DFT results

Q: What does r2SCAN+rVV10 with HSE06 band edges give for the point defect F_Te in Ag2 Al2 S1 Te3 (C2) (2a site at x = 0, y = 0.7, z = 0, growth conditions giving the lowest defect formation energy)?
A: The E_form (EF at midgap) is 2.17 eV.

Task: estimate the r2SCAN with HSE06 band edges result for the point defect V_Sr in Al2 Ge1 O6 Sr1 (C2/c) (optimal growth conditions for forming the defect) (remark: further charges may be stable).
Answer: E_form (EF at midgap) 2.05 eV

Task: estimate the r2SCAN with HSE06 band edges result for the point defect Mg_Ga in ordered Ga0.5Al0.5N (I-42d) (optimal growth conditions for forming the defect) (remark: further charges may be stable).
Answer: E_form (EF at midgap) 0.85 eV

Q: What does r2SCAN+rVV10 with HSE06 band edges give for the point defect H_i in As1 Se2 (C2) (optimal growth conditions for forming the defect)?
A: The E_form (EF at midgap) is 1.27 eV.

Task: estimate the r2SCAN with HSE06 band edges result for the point defect Cl_F in C1 F1 Sr1 (C2/m) (optimal growth conditions for forming the defect).
Answer: E_form (EF at midgap) 1.12 eV

Q: What does r2SCAN+rVV10 with HSE06 band edges give for I on Te's site in α-GeTe (R3m) (in the growth that favours it most) (remark: further charges may be stable)?
A: The E_form (EF at midgap) is 1.50 eV.

Task: estimate the r2SCAN with HSE06 band edges result for Se vacancy in Sr2Bi2O2Se3 (C2/m) (site 4i at 0.37 0 0.29, in the growth that favours it most) (remark: further charges may be stable).
Answer: E_form (EF at midgap) 1.28 eV

Task: estimate the r2SCAN with HSE06 band edges result for Na on Ag's site in AgNO3 (R3c) (in equilibrium with the phases into which the crystal would decompose).
Answer: E_form (EF at midgap) -0.01 eV